We ran DFT-r2SCAN on Zn3Ir4Zr2 in C2/m and found that its zirconium electric field gradient (V_zz) is 6.99 ×10²¹ V/m², its EFG asymmetry parameter η at the Zr site is 0.29, its magnitude of the Zr quadrupole coupling constant is 29.7 MHz and its highest zero-field quadrupole resonance frequency of the Zr nuclei is 8.78 MHz.
We ran DFT-r2SCAN on Pd2RhTi3 in Pmmm and found that its rhodium electric field gradient (V_zz) is -4.42 ×10²¹ V/m², its EFG asymmetry parameter η at the Rh site is 0.65, its palladium electric field gradient (V_zz) is -2.82 ×10²¹ V/m², its EFG asymmetry parameter η at the Pd site is 0.41, its magnitude of the Pd quadrupole coupling constant is 45.0 MHz and its highest zero-field quadrupole resonance frequency of the Pd nuclei is 13.1 MHz.
When Sr2Rh4AgSb3 in P-4m2 is calculated with DFT-r2SCAN, the strontium electric field gradient (V_zz) is 1.79 ×10²¹ V/m², the EFG asymmetry parameter η at the Sr site is 0.04, the magnitude of the Sr quadrupole coupling constant is 13.2 MHz, the highest zero-field quadrupole resonance frequency of the Sr nuclei is 2.20 MHz, the silver electric field gradient (V_zz) is 1.85 ×10²¹ V/m² and the EFG asymmetry parameter η at the Ag site is 0.00.
We ran r²SCAN+rVV10 on Y8PtSb3Te4 in R-3m and found that its antimony electric field gradient (V_zz) is 1.87 ×10²¹ V/m², its EFG asymmetry parameter η at the Sb site is 0.30, its magnitude of the Sb quadrupole coupling constant is 24.5 MHz and its highest zero-field quadrupole resonance frequency of the Sb nuclei is 7.22 MHz.